Computed values

## ceria (cerium dioxide), (110) biaxial strain, ε∥ = -4.5%, ε⊥ = 0
HSE06+BSE results
remark: doubtful
lowest direct exciton binding energy: 0.388 eV
lowest optically allowed excitonic transition energy: 3.657 eV
refractive index at λ = 589 nm from the Bethe–Salpeter equation: 2.595
experiment: unstrained CeO2 (Fm-3m): refractive index 2.18 (at 550 nm)

## orthorhombic K2TlPO4 (space group Imm2)
G0W0+BSE results
lowest direct exciton binding energy: 0.951 eV
lowest optically allowed excitonic transition energy: 4.888 eV
strong-absorption edge at α = 10 × 10⁴ cm⁻¹: 4.759 eV
reflectance at 589 nm: 8.893 %
refractive index at a wavelength of 589 nm: 1.850

## monoclinic Sc2SiGeO7 (space group Cm)
HSE06+BSE results
lowest direct exciton binding energy: 1.095 eV
lowest optically allowed excitonic transition energy: 5.530 eV
refractive index at λ = 589 nm from the Bethe–Salpeter equation: 1.910

## beta-silicon nitride, [0001], [1-100] shear strain component = +1.12%
HSE06+BSE results
lowest direct exciton binding energy: 0.441 eV
refractive index at λ = 589 nm from the Bethe–Salpeter equation: 2.057
experiment: unstrained Si3N4 (β, P63/m): refractive index 2.05 (at 589 nm, in the basal plane); unstrained Si3N4 (γ (spinel type), Fd-3m): exciton binding energy 0.6 eV

## scheelite-type yttrium orthovanadate
HSE06+BSE results
lowest direct exciton binding energy: 1.021 eV
lowest optically allowed excitonic transition energy: 3.739 eV
refractive index at λ = 589 nm from the Bethe–Salpeter equation: 2.268
experiment: YVO4 (tetragonal, I41/amd): refractive index 2.1 (single crystal, average index)

## rhombohedral C4F6 (space group R-3m), pressure: 3 GPa
HSE06+BSE results
lowest direct exciton binding energy: 4.407 eV
lowest optically allowed excitonic transition energy: 6.238 eV
refractive index at λ = 589 nm from the Bethe–Salpeter equation: 1.544

## rhombohedral CsRb2BiF6 (space group R3)
HSE06+BSE results
lowest direct exciton binding energy: 1.981 eV
lowest optically allowed excitonic transition energy: 4.257 eV
refractive index at λ = 589 nm from the Bethe–Salpeter equation: 1.616

## trigonal CsKHfF6 (space group P312)
HSE06+BSE results
lowest direct exciton binding energy: 3.050 eV
lowest optically allowed excitonic transition energy: 6.186 eV
refractive index at λ = 589 nm from the Bethe–Salpeter equation: 1.465

## orthorhombic MgNiO2 (space group Pmmm), -4.5% uniaxial deformation along [001]
HSE06+BSE results
lowest direct exciton binding energy: 3.474 eV

## orthorhombic GaTaO4 (gallium tantalate) (space group Cmmm), +2% uniaxial deformation along [100]
G0W0+BSE results
lowest direct exciton binding energy: 0.444 eV
refractive index at λ = 589 nm from the Bethe–Salpeter equation: 2.250

## monoclinic Sr3V2O8 (strontium orthovanadate) (space group C2), under biaxial strain of +0.8% in the (001) plane
HSE06+BSE results
lowest direct exciton binding energy: 1.938 eV
lowest optically allowed excitonic transition energy: 3.851 eV
refractive index at λ = 589 nm from the Bethe–Salpeter equation: 1.994

## rhombohedral Ca2ScNbO6 (space group R-3)
HSE06+BSE results
lowest direct exciton binding energy: 0.788 eV
lowest optically allowed excitonic transition energy: 4.311 eV
refractive index at λ = 589 nm from the Bethe–Salpeter equation: 2.198